DFT results

compound, symmetry, functional, result
AlFeLiNb, "F-43m, no. 216", r2SCAN meta-GGA, unit cell volume (16 atoms) 217.0 Å³
MoO3, Cmcm, HSE06 hybrid DFT, unit cell volume 455.7 Å³; number of formula units Z 8
GaPtTm, "P-62m, no. 189", GGA-PBE, unit cell volume 173.9 Å³; number of formula units Z 3
CoMo, "P21/m, no. 11", r2SCAN meta-GGA, unit cell volume 107.5 Å³; number of atoms in the cell 8; volume per atom 13.44 Å³
Pb2SSn4Te5, "P3m1, no. 156", MACE-MPA-0 (machine-learned potential), unit cell volume 389.7 Å³; number of formula units Z 1; volume per atom 32.47 Å³
HfTaNbSe6, P3m1, rev-vdW-DF2, unit cell volume 203.6 Å³; number of formula units Z 1
CN3Ta2V2, "Pmm2, no. 25", r2SCAN meta-GGA, unit cell volume 79.37 Å³; number of formula units Z 1; volume per atom 9.921 Å³
MoN6Nb3Zr2, "Amm2, no. 38", PET-OMAD-S (machine-learned potential), unit cell volume (Z = 2) 257.5 Å³; volume per atom 10.73 Å³